LDA predicts that BaZnBiF [P4/nmm] has a unit cell volume (Z = 2) of 184.6 Å³.

r²SCANh gives Sn3GeS4 [R3] a unit cell volume (hexagonal axes) of 4729 Å³ and a number of formula units Z of 24.

HSE predicts that Na6HfO5 [I4mm] has a unit cell volume (Z = 2) of 317.5 Å³.

OFR2 gives Hf4CuZn [P4/mmm] a unit cell volume (6 atoms) of 111.5 Å³.